Computed values

Task: estimate the DFT-r2SCAN result for tetragonal Ti4Mo3Zn in P4mm (remark: the magnetic order is undecided).
Answer: maximum atomic magnetic moment μ_max 0.47 μB, magnetization 0.11 T, absolute spin polarisation at the Fermi level 12 % and E(lowest non-FM order) − E(FM) -0.1 meV per magnetic atom

Q: What does r2SCAN+U give for orthorhombic Li11Co6O18 in Fdd2?
A: The maximum atomic magnetic moment μ_max is 1.07 μB, the magnetization is 0.00 T and the E(lowest non-FM order) − E(FM) is -2 meV per magnetic atom.

Task: estimate the r2SCAN+rVV10 result for monoclinic PbCr2Se4 in P2/m.
Answer: maximum atomic magnetic moment μ_max 2.96 μB, magnetization 0.42 T, absolute spin polarisation at the Fermi level 76 % and E(lowest non-FM order) − E(FM) 6 meV per magnetic atom

Task: estimate the r2SCAN+U+rVV10 result for hexagonal CsTiBr3 in P6_3/mmc (remark: the magnetic order is undecided).
Answer: maximum atomic magnetic moment μ_max 1.66 μB, magnetization 0.00 T and E(lowest non-FM order) − E(FM) 0.0 meV per magnetic atom

Task: estimate the DFT-r2SCAN result for orthorhombic GdScTa2B6 in Pmc2_1.
Answer: maximum atomic magnetic moment μ_max 7.03 μB, magnetization 0.00 T, absolute spin polarisation at the Fermi level 0.0 % and E(lowest non-FM order) − E(FM) -1 meV per magnetic atom

Q: What does DFT-r2SCAN give for L21 Fe2TiSn?
A: The maximum atomic magnetic moment μ_max is 2.19 μB, the magnetization is 0.00 T and the absolute spin polarisation at the Fermi level is 0.0 %.

Q: What does r2SCAN+rVV10 give for tetragonal RbCrI2F2 in P4/mmm?
A: The maximum atomic magnetic moment μ_max is 2.48 μB, the magnetization is 0.00 T and the E(lowest non-FM order) − E(FM) is -27 meV per magnetic atom.

Task: estimate the DFT-r2SCAN result for rhombohedral Li7NiN2 in R-3m.
Answer: maximum atomic magnetic moment μ_max 0.66 μB, magnetization 0.00 T, absolute spin polarisation at the Fermi level 0.0 % and E(lowest non-FM order) − E(FM) -26 meV per magnetic atom

Task: estimate the DFT-r2SCAN result for orthorhombic CoIrGe2 in Pmn2_1.
Answer: maximum atomic magnetic moment μ_max 0.93 μB and absolute spin polarisation at the Fermi level 0.0 %

Task: estimate the DFT-r2SCAN result for orthorhombic NiBrCl in Pmn2_1.
Answer: maximum atomic magnetic moment μ_max 1.53 μB, magnetization 0.00 T and E(lowest non-FM order) − E(FM) -78 meV per magnetic atom

Q: What does r2SCAN+rVV10 give for tetragonal Na4Fe2BeAs4 in I-42m?
A: The maximum atomic magnetic moment μ_max is 3.17 μB, the magnetization is 0.00 T and the E(lowest non-FM order) − E(FM) is -420 meV per magnetic atom.

Task: estimate the DFT-r2SCAN result for CeFeRh6 in P4/mmm.
Answer: maximum atomic magnetic moment μ_max 3.43 μB, magnetization 0.00 T, absolute spin polarisation at the Fermi level 0.0 % and E(lowest non-FM order) − E(FM) -41 meV per magnetic atom

Q: What does DFT-r2SCAN give for triclinic LiGd2MoO6 in P-1?
A: The maximum atomic magnetic moment μ_max is 6.85 μB, the magnetization is 0.00 T and the E(lowest non-FM order) − E(FM) is -3 meV per magnetic atom.

Task: estimate the r2SCAN+U result for monoclinic Cr5O6F6 in C2/m.
Answer: maximum atomic magnetic moment μ_max 2.20 μB, magnetization 0.80 T, absolute spin polarisation at the Fermi level 100 % and E(lowest non-FM order) − E(FM) 48 meV per magnetic atom

Task: estimate the r2SCAN+rVV10 result for CsPdF6 in R-3.
Answer: maximum atomic magnetic moment μ_max 0.35 μB, magnetization 0.09 T, absolute spin polarisation at the Fermi level 100 % and E(lowest non-FM order) − E(FM) 22 meV per magnetic atom

Task: estimate the DFT-r2SCAN result for B20 manganese monosilicide.
Answer: maximum atomic magnetic moment μ_max 2.19 μB, magnetization 1.00 T, absolute spin polarisation at the Fermi level 67 % and E(lowest non-FM order) − E(FM) 59 meV per magnetic atom
When it is measured, the ordered moment is 0.4 μB (cubic B20, for Mn, helimagnetic ordered state) and the saturation magnetisation is 0.188 T (field-induced saturation, low temperature).

Task: estimate the r2SCAN+rVV10 result for monoclinic CuBrCl in P2_1.
Answer: maximum atomic magnetic moment μ_max 0.53 μB, magnetization 0.00 T and E(lowest non-FM order) − E(FM) -4 meV per magnetic atom

Task: estimate the r2SCAN+U result for triclinic CoCr5O9 in P-1.
Answer: maximum atomic magnetic moment μ_max 2.39 μB, magnetization 0.00 T and E(lowest non-FM order) − E(FM) -39 meV per magnetic atom

Q: What does DFT-r2SCAN give for tetragonal Mn4FeIr3 in P4/mmm (remark: the magnetic order is undecided)?
A: The maximum atomic magnetic moment μ_max is 3.57 μB, the magnetization is 0.29 T, the absolute spin polarisation at the Fermi level is 24 % and the E(lowest non-FM order) − E(FM) is -201 meV per magnetic atom.

Task: estimate the r2SCAN+U+rVV10 result for rhombohedral tungsten(III) chloride in R-3.
Answer: maximum atomic magnetic moment μ_max 1.89 μB, magnetization 0.00 T and E(lowest non-FM order) − E(FM) -42 meV per magnetic atom

Q: What does r2SCAN+U give for orthorhombic NaMn3O6 in Cmcm?
A: The maximum atomic magnetic moment μ_max is 3.36 μB, the magnetization is 0.00 T and the E(lowest non-FM order) − E(FM) is -10 meV per magnetic atom.

Task: estimate the DFT-r2SCAN result for Pt2MnAl in P4/mmm.
Answer: maximum atomic magnetic moment μ_max 3.97 μB, magnetization 0.00 T, absolute spin polarisation at the Fermi level 0.0 % and E(lowest non-FM order) − E(FM) -131 meV per magnetic atom

Task: estimate the r2SCAN+U result for monoclinic Mn3Cr2O6 in C2/m (remark: the magnetic order is undecided).
Answer: maximum atomic magnetic moment μ_max 4.21 μB, magnetization 1.07 T and E(lowest non-FM order) − E(FM) -55 meV per magnetic atom

Task: estimate the DFT-r2SCAN result for orthorhombic MnCo4P in Pmn2_1.
Answer: maximum atomic magnetic moment μ_max 3.66 μB, magnetization 1.72 T, absolute spin polarisation at the Fermi level 17 % and E(lowest non-FM order) − E(FM) 43 meV per magnetic atom

Task: estimate the DFT-r2SCAN result for tetragonal FeRh2Zn in P4/mmm.
Answer: maximum atomic magnetic moment μ_max 3.46 μB, magnetization 0.00 T, absolute spin polarisation at the Fermi level 0.0 % and E(lowest non-FM order) − E(FM) -7 meV per magnetic atom

Q: What does DFT-HSE06 give for tetragonal AgUF6 in P4_2/mcm?
A: The maximum atomic magnetic moment μ_max is 0.85 μB, the magnetization is 0.00 T and the E(lowest non-FM order) − E(FM) is -2 meV per magnetic atom.

Task: estimate the DFT-r2SCAN result for tetragonal Mn2CoAl3 in P4/mmm.
Answer: maximum atomic magnetic moment μ_max 3.11 μB, magnetization 0.00 T, absolute spin polarisation at the Fermi level 0.0 % and E(lowest non-FM order) − E(FM) -16 meV per magnetic atom

Q: What does DFT-PBE give for tetragonal Co5Pd13Sn2 in P4/mmm?
A: The maximum atomic magnetic moment μ_max is 2.07 μB, the magnetization is 0.49 T, the absolute spin polarisation at the Fermi level is 76 % and the E(lowest non-FM order) − E(FM) is 1 meV per magnetic atom.

Q: What does r2SCAN+U give for triclinic NaFe2F6 in P1?
A: The maximum atomic magnetic moment μ_max is 4.01 μB, the magnetization is 0.52 T and the E(lowest non-FM order) − E(FM) is -22 meV per magnetic atom.

Task: estimate the DFT-r2SCAN result for inverse perovskite Ti3InN.
Answer: maximum atomic magnetic moment μ_max 0.39 μB, magnetization 0.00 T, absolute spin polarisation at the Fermi level 0.0 % and E(lowest non-FM order) − E(FM) -16 meV per magnetic atom

Task: estimate the DFT-r2SCAN result for orthorhombic Mn2GeSe4 in Pnma.
Answer: maximum atomic magnetic moment μ_max 4.40 μB, magnetization 0.00 T and E(lowest non-FM order) − E(FM) -57 meV per magnetic atom

Q: What does r2SCAN+U give for tetragonal LiNiMnF6 in P4_2nm?
A: The maximum atomic magnetic moment μ_max is 3.35 μB, the magnetization is 0.00 T and the E(lowest non-FM order) − E(FM) is -14.3 meV per magnetic atom.